Task: estimate the r²SCAN+rVV10 result for C14H18N2OS (P-1).
Answer: first-neighbor distance r(H–N) 1.02 Å, first-neighbor distance r(C–H) 1.08 Å, first-neighbor distance r(C–O) 1.23 Å, first-neighbor distance r(C–N) 1.34 Å, first-neighbor distance r(C–C) 1.39 Å and first-neighbor distance r(C–S) 1.68 Å

Q: What does DFT (r2SCAN) give for BaCa2RhO5 (Immm)?
A: The first-neighbor distance r(Rh–O) is 1.89 Å, the first-neighbor distance r(Ca–O) is 2.30 Å and the first-neighbor distance r(Ba–O) is 2.88 Å.

Q: What does r²SCAN+U+rVV10 give for K2NiCl5 (I4mm)?
A: The first-neighbor distance r(Ni–Cl) is 2.23 Å and the first-neighbor distance r(K–Cl) is 3.27 Å.

Q: What does DFT (r2SCAN) give for CaMnAs2 (Fmm2)?
A: The first-neighbor distance r(As–As) is 2.47 Å, the first-neighbor distance r(Mn–As) is 2.54 Å and the first-neighbor distance r(Ca–As) is 3.04 Å.

Q: What does DFT (r2SCAN) give for Sr6Ag3Fe5O10Se4 (C222)?
A: The first-neighbor distance r(Fe–O) is 1.86 Å, the first-neighbor distance r(Sr–O) is 2.51 Å, the first-neighbor distance r(Fe–Se) is 2.66 Å and the first-neighbor distance r(Ag–Se) is 2.73 Å.

Task: estimate the DFT (r2SCAN) result for CaPt2Ga2 (P4/nmm).
Answer: first-neighbor distance r(Pt–Ga) 2.49 Å and first-neighbor distance r(Ca–Pt) 3.18 Å

Q: What does DFT (r2SCAN) give for SrMgZn2Ga (Imm2)?
A: The first-neighbor distance r(Zn–Ga) is 2.54 Å, the first-neighbor distance r(Mg–Ga) is 2.69 Å and the first-neighbor distance r(Sr–Zn) is 3.37 Å.

Task: estimate the DFT (r2SCAN) result for BaCu2GaAl2 (Cmcm).
Answer: first-neighbor distance r(Cu–Al) 2.51 Å, first-neighbor distance r(Cu–Ga) 2.61 Å and first-neighbor distance r(Ba–Ga) 3.37 Å

Task: estimate the r²SCAN+rVV10 result for germanium tetrafluoride (GeF4) (I-43m).
Answer: first-neighbor distance r(Ge–F) 1.69 Å

Q: What does DFT (r2SCAN) give for Cu2AsO5 (Cmcm)?
A: The first-neighbor distance r(As–O) is 1.74 Å and the first-neighbor distance r(Cu–O) is 1.94 Å.

Task: estimate the DFT (r2SCAN) result for ZrNiPtZn (I-4m2).
Answer: first-neighbor distance r(Ni–Zn) 2.74 Å, first-neighbor distance r(Zr–Ni) 2.74 Å and first-neighbor distance r(Zr–Pt) 2.74 Å

Task: estimate the DFT (r2SCAN) result for V2FePtN (P4/mmm).
Answer: first-neighbor distance r(Fe–N) 1.93 Å, first-neighbor distance r(V–N) 1.97 Å and first-neighbor distance r(V–Pt) 2.76 Å